Computed values

TbTmAg2O4 (space group No. 164) by r2SCAN shifted to the HSE06 gap -> refractive index at long wavelengths 2.07, electronic permittivity 4.29, refractive index at 589 nm 2.14, birefringence at long wavelengths 0.071, birefringence at 589 nm 0.092, Abbe number 21
θ-Al2O3 (space group No. 12), Mg at the Al position complexed with an Al monovacancy by PBE0 (remark: Mg_Al–v_Al(-3) may not be converged; Mg_Al–v_Al(-4) may not be converged; Mg_Al–v_Al can rearrange into a lower defect) -> transition level above valence band (-3/-4) 3.17 eV
Nb12Al3Sb (space group Pmmm) by r²SCAN -> reflectance (450 nm) 55 %, reflectance (550 nm) 58 %, reflectance (633 nm) 59 %, reflectance (650 nm) 58 %
Y5P4Se (space group No. 12) by r²SCAN -> absorption of a small sphere in water (400 to 700 nm) 9.6 μm²/μm³, absorption of a small sphere in water (700 to 1350 nm) 11 μm²/μm³
black P (space group Cmce) by r2SCAN with spin–orbit coupling (remark: The undoped crystal's own electrons and holes change the coefficient by 10 μV/K or more up to 10¹⁹ per cm³ at 300 K, up to 10¹⁹ at 600 K and up to 10²⁰ at 900 K, and the second set's often at heavier doping and lower temperature too. Those values, of which some even have their sign reversed, hang on the gap, and on giving electrons and holes the same relaxation time. r2SCAN can close a real gap. HSE06 gives these bands a gap of 0.41 eV) -> undoped conductivity over relaxation time (c, 300 K) 2.3 ×10¹⁸ per Ω m s, undoped conductivity over relaxation time (c, 600 K) 5.0 ×10¹⁸ per Ω m s, undoped conductivity over relaxation time (c, 900 K) 8.7 ×10¹⁸ per Ω m s
PtSbS (space group No. 198) by r²SCAN -> mean on site force constant (Pt) 141 N/m, mean on site force constant (Sb) 181 N/m, mean on site force constant (S) 101 N/m
CaSc2O4 (space group Fd-3m), holes by r2SCAN with spin–orbit coupling -> Seebeck coefficient at 300 K (doping 1e+18 per cm³) 750 μV/K, Seebeck coefficient at 300 K (doping 1e+19 per cm³) 552 μV/K, Seebeck coefficient at 300 K (doping 1e+20 per cm³) 355 μV/K, Seebeck coefficient at 300 K (doping 1e+21 per cm³) 169 μV/K
Ti4AlBi2 (space group I4/mcm) by r²SCAN -> log moment slope with log volume 0.81, hydrostatic bulk modulus 82.8 GPa
SnTe5 (space group No. 12) by r2SCAN+rVV10 -> nearest neighbours (Sn–Te) 2.97 Å, nearest neighbours (Te–Te) 3.01 Å
ZnBe6O7 (space group R3) by HSE06 -> formation energy -2.62 eV/atom
Ir9In5B4 (space group No. 189) by r²SCAN -> mean Bader basin volume (Ir) 18.2 Å³, mean Bader basin volume (In) 18.3 Å³, mean Bader basin volume (B) 6.1 Å³
LaRuIn5 (space group No. 123) by PET-MAD-S 1.6 (machine-learned potential) -> elastic constant C44 45.54 GPa, Poisson's ratio (Hill average) 0.233, longitudinal speed of sound in a polycrystal 3.929 km/s, transverse speed of sound in a polycrystal 2.319 km/s, elastic Debye temperature 265.6 K